DFT results

C₆F₆ [P2₁/c, No. 14]
functional: HSE06+BSE
binding energy of the lowest Q = 0 exciton: 2.152 eV
589 nm refractive index with excitonic contributions included: 1.670

YTlB₂O₆ [R3̄, No. 148]
functional: HSE06+BSE
binding energy of the lowest Q = 0 exciton: 0.871 eV
lowest bright exciton energy: 3.921 eV
589 nm refractive index with excitonic contributions included: 1.998

CsRbLi₂Cl₄ [Amm2, No. 38]
functional: HSE06+BSE
binding energy of the lowest Q = 0 exciton: 1.068 eV
lowest bright exciton energy: 5.449 eV
589 nm refractive index with excitonic contributions included: 1.734

C₁₄H₁₄N₄O₆ [P1̄, No. 2], at 2 GPa
functional: HSE06+BSE
binding energy of the lowest Q = 0 exciton: 1.419 eV

SrSiSO6 [P312]
functional: HSE06+BSE
binding energy of the lowest Q = 0 exciton: 1.670 eV
lowest bright exciton energy: 5.770 eV
589 nm refractive index with excitonic contributions included: 1.775

Ne [Im-3m], at 2 GPa
functional: HSE06+BSE
binding energy of the lowest Q = 0 exciton: 3.667 eV
lowest bright exciton energy: 11.45 eV
589 nm refractive index with excitonic contributions included: 1.188
lab value: Ne (solid, Fm-3m) at ambient pressure: exciton binding energy = 4080 meV

C₄H₁₂F₄O₂S₂Sn₂ [P1̄, No. 2]
functional: HSE06+BSE
binding energy of the lowest Q = 0 exciton: 1.753 eV
lowest bright exciton energy: 3.599 eV
589 nm refractive index with excitonic contributions included: 1.906

indium orthovanadate [Cmcm, No. 63]
functional: HSE06+BSE
binding energy of the lowest Q = 0 exciton: 1.495 eV
lowest bright exciton energy: 3.508 eV
589 nm refractive index with excitonic contributions included: 2.034

wolframite-type scandium orthoniobate, on the lattice of InNbO4
functional: HSE06+BSE
binding energy of the lowest Q = 0 exciton: 0.622 eV
lowest bright exciton energy: 4.562 eV
589 nm refractive index with excitonic contributions included: 2.350

β-cristobalite silicon(IV) oxide [I4̄2d, No. 122]
functional: HSE06+BSE
binding energy of the lowest Q = 0 exciton: 1.392 eV
reflectivity R(λ = 589 nm): 4.491 %
refractive index n (λ = 589 nm): 1.538
lab value: SiO2 (quartz, P3121): refractive index = 1.55 (rounded); SiO2 (α-quartz, P3121): exciton binding energy = 0.6 eV (single crystal, approximate, absorption edge minus first exciton peak)

A-lanthanum sesquioxide, +1.5% shear strain between [1-100] and [0001]
functional: HSE06+BSE
remark: doubtful
binding energy of the lowest Q = 0 exciton: 0.479 eV
589 nm refractive index with excitonic contributions included: 2.204
lab value: unstrained La2O3 (P-3m1): refractive index = 2.03 (at 589 nm, only one index listed)

CdI2-type SiS2 [P-3m1]
functional: HSE06+BSE
binding energy of the lowest Q = 0 exciton: 0.341 eV

orthorhombic perovskite barium metatitanate, +3.38% shear strain between [100] and [001]
functional: HSE06+BSE
binding energy of the lowest Q = 0 exciton: 0.536 eV
lowest bright exciton energy: 3.785 eV
589 nm refractive index with excitonic contributions included: 2.390
lab value: unstrained BaTiO3 (orthorhombic, Amm2): refractive index = 2.395 (at 589 nm, least principal value)